Computed values

NaLi3S2 (space group Pmn21) by r²SCAN+rVV10 => cell volume 187.3 Å³, number of formula units Z 2, volume per atom 15.61 Å³
3R-indium monoselenide by DFT-HSE06 => cell volume (hexagonal axes, Z = 6) 388.7 Å³, volume per atom 32.39 Å³
MgRhCu2 (space group P4/mmm) by SCAN => cell volume (Z = 1) 51.94 Å³
monoclinic K₂Cu₂MgCl₆ (space group C2/m) by r²SCAN+rVV10 => cell volume (22 atoms) 525.1 Å³
orthorhombic SnGeO₄ (space group Cmmm) by DFT-PBE => cell volume 133.6 Å³, number of atoms in the cell 12
orthorhombic Rb₃NbTe₂Se₂ (space group Fmm2) by r²SCAN+rVV10 => cell volume 1244 Å³, number of atoms in the cell 32
Cu3Al5 (space group Pmmm) by DFT-r2SCAN => cell volume 111.6 Å³, number of atoms in the cell 8
monoclinic Ta₃PtSi₄ (space group Pm) by MACE-MPA-0 (machine-learned potential) (remark: doubtful: it relaxed to a cell whose proportions differ from the given one's by over 8%) => cell volume 122.4 Å³, number of formula units Z 1, volume per atom 15.30 Å³
monoclinic Li₂NiO₃ (space group C2/m) by DFT-r2SCAN => cell volume (Z = 4) 188.9 Å³
trigonal Cu₂FeOF₅ (space group P3₁) by PBE+U => cell volume (Z = 3) 311.6 Å³
vacancy-ordered double perovskite Cs2TeBr6 (space group Fm-3m) by r²SCAN+rVV10 => cell volume (36 atoms) 1283 Å³, volume per atom 35.64 Å³
tetragonal Lu₁₂Cr₂Sn₃ (space group I4/mmm) by DFT-PBE => cell volume 881.6 Å³, number of atoms in the cell 34, volume per atom 25.93 Å³